{"formula": "AgNi₆W", "sg": "P4/mmm", "xc": "r2SCAN", "calculated Eg [eV]": 0.00}
{"formula": "Am₂LiO₃", "sg": "Immm", "xc": "HSE06", "calculated Eg [eV]": 0.00}
{"formula": "P6₃/mmc K₃Bi (0001) on P3̄m1 ZrS₂ (0001)", "xc": "r2SCAN+rVV10", "work of separation [J/m^2]": 0.67, "minimum atom–atom distance between film and substrate [Å]": 3.08, "interface dipole potential [eV]": -3.02}
{"formula": "AlN", "sg": "P63/mmc", "xc": "r2SCAN", "lowest optical phonon frequency at Γ (imaginary shown as negative) [1/cm]": 197.9}
{"formula": "Al₂KCsSi₂", "sg": "P4mm", "xc": "r2SCAN", "calculated Eg [eV]": 0.00}
{"formula": "marcasite-type RuSb₂", "sg": "Pnnm", "xc": "r2SCAN", "mean linear thermal expansivity at 100 K [ppm/°C]": 4.6, "mean linear thermal expansivity at 200 K [ppm/°C]": 6.7, "mean linear thermal expansivity at 300 K [ppm/°C]": 7.2, "mean linear thermal expansivity at 400 K [ppm/°C]": 7.4, "mean linear thermal expansivity at 500 K [ppm/°C]": 7.5, "mean linear thermal expansivity at 700 K [ppm/°C]": 7.6}
{"formula": "InPO₄", "sg": "I4₁/amd", "xc": "r2SCAN", "cV(298 K) [J g⁻¹ K⁻¹]": 0.475}
{"formula": "CuBa₂TeO₆", "sg": "I4/mmm", "case": "at T = 600 K", "xc": "r2SCAN", "phononic part of the thermal conductivity [W/m-K]": 1.9, "lattice contribution to thermal conductivity in the isotopically pure limit [W/m-K]": 1.9, "lattice contribution to the thermal conductivity with 100 nm grains [W/m-K]": 1.7, "phononic thermal diffusivity [mm²/s]": 0.67, "CV per unit volume [MJ/(m³ K)]": 2.88, "heat-capacity-weighted anharmonic phonon linewidth as a percentage of frequency": 7.3}
{"formula": "Ba₈P₅Se", "sg": "I4̄", "xc": "r2SCAN+rVV10", "electron occupation of the 5p subshell per barium atom": 6.0, "barium 5p band centre (filled states only, Fermi level at zero) [eV]": -12.82, "electron occupation of the 3p subshell per phosphorus atom": 4.9, "phosphorus 3p band centre (filled states only, Fermi level at zero) [eV]": -0.67, "electron occupation of the 4p subshell per selenium atom": 5.4, "selenium 4p band centre (filled states only, Fermi level at zero) [eV]": -2.25}
{"formula": "C4S6", "sg": "P21/c", "xc": "HSE06+D3(BJ)", "remark": "doubtful: it includes the strain energy of another functional's geometry", "E_f [eV per atom]": 0.23}
{"formula": "TiMg₆O₈", "sg": "Fm3̄m", "case": "Mgᵢ center, in the growth environment that most promotes this defect", "xc": "r2SCAN with HSE06 band edges", "remark": "further charges may be stable", "defect formation energy at the valence band maximum (q = +2) [eV]": -8.52, "defect formation energy at the valence band maximum (q = +1) [eV]": -4.74}
{"formula": "VScCsF₆", "sg": "Imma", "xc": "r2SCAN+U", "mean Bader atomic volume of cesium [Å^3]": 40.2, "mean Bader atomic volume of scandium [Å^3]": 8.0, "mean Bader atomic volume of vanadium [Å^3]": 10.4, "mean Bader atomic volume of fluorine [Å^3]": 15.9}
{"formula": "CuW", "sg": "P1̄", "xc": "HSE06", "calculated Eg [eV]": 0.00}
{"formula": "ordered InSb₀.₅P₀.₅", "sg": "I4̄2d", "xc": "HSE06", "calculated minimum direct band gap [eV]": 0.68}
{"formula": "Cu3P4S3Br3", "sg": "Pnma", "case": "interstitial H", "xc": "HSE06", "(1+/0) CTL above the VBM [eV]": 0.80, "(1+/0) CTL below the CBM [eV]": 1.91, "(0/1-) CTL above the VBM [eV]": 1.55, "(0/1-) CTL below the CBM [eV]": 1.16}
{"formula": "SnCa₃Te₄", "sg": "Cmmm", "xc": "r2SCAN+rVV10", "mean atomic volume [Å³ per atom]": 32.3}
{"formula": "TaGaSr₂O₆", "sg": "I4/m", "case": "hole-type charge carriers", "xc": "HSE06 with spin–orbit coupling", "maximum S²σ/τ at 300 K [×10¹⁰ W/(m K² s)]": 29, "maximum S²σ/τ at 600 K [×10¹⁰ W/(m K² s)]": 59, "maximum S²σ/τ at 900 K [×10¹⁰ W/(m K² s)]": 76}
{"formula": "Ca2Ag2Ge", "sg": "C2/c", "xc": "r2SCAN", "calculated Eg [eV]": 0.00}
{"formula": "CsHSO₄", "sg": "P2₁/m", "xc": "r2SCAN", "energy above the ground-state hull [meV per atom]": 11, "cohesive energy of the solid [eV per atom]": 4.14, "volumetric mass density [g cm⁻³]": 3.37, "expt.": "CsHSO4 (P21/c): density 3.352 g/cm³ (289 K)"}
{"formula": "Sc6Pd2S", "sg": "P21/c", "xc": "r2SCAN", "Vzz(S) [×10²¹ V/m²]": -0.80, "(Vxx − Vyy)/Vzz at the S site": 0.29, "magnitude of the S quadrupole coupling constant [MHz]": 1.34, "highest S NQR frequency [MHz]": 0.680}
{"formula": "NbV15P64", "sg": "C2", "xc": "r2SCAN", "volumetric mass density [g cm⁻³]": 3.54, "decomposition energy (negative if stable) [meV per atom]": 7, "cohesive energy of the solid [eV per atom]": 4.11}
{"formula": "Pd₈Fe", "sg": "I4/mmm", "xc": "r2SCAN", "μ0M [T]": 0.56, "spin polarization at EF [%]": -64}
{"formula": "Na6Ca3Ge3Se2Br16", "sg": "P1", "case": "middle pair", "xc": "r2SCAN0", "remark": "doubtful: it includes the strain energy of another functional's geometry", "E(pair) − E(isolated defects) [eV]": -1.129}
{"formula": "SnHg₂SiP₄", "sg": "I4̄", "xc": "r2SCAN", "largest eigenvalue of κ_lat (r2SCAN, phonon BTE, T = 300 K) [W/m-K]": 2.12, "increase in κL from natural abundance to isotopically pure at 300 K in r2SCAN [%]": 1.0}